Calculated properties

Task: estimate the GFN1-xTB (tight binding) result for Ni3PtSi8 (space group Pm-3m).
Answer: cell volume (Z = 1) 188.3 Å³ and volume per atom 15.69 Å³

Q: What does PET-MAD-S 1.6 (machine-learned potential) give for BiGaMg4 (space group R-3m)?
A: The cell volume (hexagonal axes, Z = 3) is 450.2 Å³.

Task: estimate the r2SCAN result for In2AsAl2P5 (space group I-4m2).
Answer: cell volume 454.5 Å³ and number of formula units Z 2

Q: What does HSE06 give for MgScAlHfO6 (space group R3)?
A: The cell volume (hexagonal axes) is 321.0 Å³ and the number of atoms in the cell is 30.

Q: What does HSE06+D3(BJ) give for C28H20N2O4 (space group C2/c)?
A: The cell volume (216 atoms) is 2031 Å³.

Task: estimate the MACE-MPA-0 (machine-learned potential) result for Sn2Co4VTi (space group P4/mmm).
Answer: cell volume 109.5 Å³, number of atoms in the cell 8 and volume per atom 13.68 Å³

Q: What does PBE give for NaH2F3 (space group P21/m)?
A: The cell volume (12 atoms) is 151.3 Å³.

Q: What does r2SCAN give for Pb2HgP2 (space group P-3m1)?
A: The cell volume is 157.8 Å³ and the number of formula units Z is 1.

Task: estimate the r2SCAN result for In2Ba3 (space group C2/c).
Answer: cell volume (20 atoms) 842.6 Å³ and volume per atom 42.13 Å³

Task: estimate the PET-OMAD-S (machine-learned potential) result for Cu3Zr5 (space group P4/mmm).
Answer: cell volume (8 atoms) 145.9 Å³

Q: What does r2SCAN give for Ti8CN4 (space group P-4m2)?
A: The cell volume (13 atoms) is 152.0 Å³ and the volume per atom is 11.69 Å³.

Q: What does r2SCAN give for W2SrO7 (space group I4/mmm)?
A: The cell volume (Z = 2) is 252.0 Å³.

Q: What does vdW-DF3-opt1 give for BiO2 (space group C2/c)?
A: The cell volume (24 atoms) is 339.8 Å³.

Q: What does PBEsol give for HgZnSSe (space group P3m1)?
A: The cell volume (8 atoms) is 191.0 Å³.

Q: What does PBEsol give for ordered BeTe0.75Se0.25 (space group P-43m)?
A: The cell volume (8 atoms) is 166.0 Å³ and the volume per atom is 20.75 Å³.

Q: What does PBE give for Ga5PAs4 (space group R3m)?
A: The cell volume (hexagonal axes) is 695.0 Å³ and the number of formula units Z is 3.

Q: What does r2SCAN give for Hf4Sc3NdO14 (space group R-3m)?
A: The cell volume (hexagonal axes) is 821.7 Å³ and the number of atoms in the cell is 66.

Task: estimate the r2SCAN result for ScTh3N (space group Pm-3m).
Answer: cell volume (5 atoms) 127.8 Å³

Q: What does PBEsol give for Ga2Al (space group P4/mmm)?
A: The cell volume is 53.07 Å³ and the number of formula units Z is 1.

Q: What does LDA give for AlB2-type ZrB2?
A: The cell volume (3 atoms) is 29.67 Å³ and the volume per atom is 9.892 Å³.

Task: estimate the r2SCAN result for CoPt6Ni5 (space group Cmmm).
Answer: cell volume (24 atoms) 316.2 Å³

Q: What does TPSS give for Pt6HfSi6 (space group P6/mmm)?
A: The cell volume is 201.9 Å³ and the number of atoms in the cell is 13.

Task: estimate the PBEsol result for Sn5Ge6C (space group P3m1).
Answer: cell volume 309.6 Å³, number of atoms in the cell 12 and volume per atom 25.80 Å³

Q: What does r2SCAN give for Ga3Sc2TlO9 (space group P63cm)?
A: The cell volume is 340.5 Å³, the number of formula units Z is 2 and the volume per atom is 11.35 Å³.

Task: estimate the PET-OMat-S (machine-learned potential) result for rock-salt SrS (space group Fm-3m).
Answer: cell volume 222.8 Å³ and number of atoms in the cell 8

Q: What does r2SCAN give for MoZr2CuN4 (space group P1)?
A: The cell volume (Z = 8) is 789.8 Å³ and the volume per atom is 12.34 Å³.

Task: estimate the PBE result for PdPtSbSn (space group P3m1).
Answer: cell volume (Z = 1) 85.73 Å³

Q: What does PET-OMat-S (machine-learned potential) give for CuNi3 (space group R-3m)?
A: The cell volume (hexagonal axes, Z = 3) is 131.8 Å³ and the volume per atom is 10.98 Å³.

Task: estimate the r2SCAN result for AlPt2Sc3 (space group Immm).
Answer: cell volume (Z = 2) 227.7 Å³

Task: estimate the PBE result for Zn3MgS4 (space group P-43m).
Answer: cell volume 167.1 Å³ and number of formula units Z 1

Task: estimate the PBE result for Ni2Dy9As4 (space group P4/mbm).
Answer: cell volume (30 atoms) 699.3 Å³

Task: estimate the PET-OMat-S (machine-learned potential) result for V2TaNbO8 (space group Imm2).
Answer: cell volume 278.2 Å³ and number of formula units Z 2